{"formula": "tetragonal AuTa", "sg": "P4/mmm", "xc": "OFR2", "unit-cell volume [Å³]": 34.13, "number of formula units Z": 1}
{"formula": "TaNb3S8", "sg": "R3m", "xc": "r2SCAN+D3(BJ)", "unit cell volume (hexagonal axes) [Å³]": 699.3, "number of atoms in the cell": 36, "volume per atom [Å³]": 19.42}
{"formula": "rhombohedral O₂RbTl", "sg": "R3̄m", "xc": "r2SCAN", "unit cell volume (hexagonal axes) [Å³]": 202.2, "number of atoms in the cell": 12}
{"formula": "tetragonal AsBr₄Fr₂I", "sg": "I4mm", "xc": "r2SCAN", "conventional cell volume (16 atoms) [Å³]": 701.6, "volume per atom [Å³]": 43.85}
{"formula": "tetragonal Al₃Rh₂Ti", "sg": "P4/mmm", "xc": "HISS", "unit cell volume [Å³]": 83.69, "number of formula units Z": 1}
{"formula": "triclinic O₁₂PbPu₃Tl₂", "sg": "P1̄", "xc": "r2SCAN+U", "volume of the unit cell (18 atoms) [Å³]": 304.0, "volume per atom [Å³]": 16.89}
{"formula": "orthorhombic Si₈Ti₃V", "sg": "Pmm2", "xc": "PBEsol", "unit cell volume [Å³]": 163.1, "number of atoms in the cell": 12}
{"formula": "orthorhombic GeMn₅Si₂", "sg": "Amm2", "xc": "r2SCAN", "volume of the unit cell (Z = 4) [Å³]": 417.9}
{"formula": "Th8UP", "sg": "I4/mmm", "xc": "r2SCAN", "conventional cell volume [Å³]": 639.8, "number of formula units Z": 2}
{"formula": "Li2BiSbTe4", "sg": "Pmma", "xc": "r2SCAN", "unit cell volume (Z = 2) [Å³]": 470.9}
{"formula": "tetragonal lanthanum oxide bromide", "sg": "P4/nmm", "xc": "revPBE+D3", "unit-cell volume [Å³]": 125.8, "number of atoms in the cell": 6, "volume per atom [Å³]": 20.97}
{"formula": "tetragonal LiNaSe₂Zn", "sg": "I4̄m2", "xc": "r2SCAN", "unit cell volume [Å³]": 213.7, "number of formula units Z": 2, "volume per atom [Å³]": 21.37}
{"formula": "hexagonal B₆YZr₂", "sg": "P6/mmm", "xc": "r2SCAN", "cell volume (Z = 1) [Å³]": 97.64}
{"formula": "tetragonal Cu₂O₂Sr", "sg": "I4₁/amd", "xc": "r2SCAN", "cell volume V (20 atoms) [Å³]": 291.9}
{"formula": "cubic CsFrI₆KLa", "sg": "F4̄3m", "xc": "PBE0", "conventional cell volume (40 atoms) [Å³]": 2214}
{"formula": "beta-cristobalite silicon(IV) oxide", "sg": "I4̄2d", "xc": "non-SCC DFTB (tight binding)", "volume of the unit cell [Å³]": 169.0, "number of formula units Z": 4}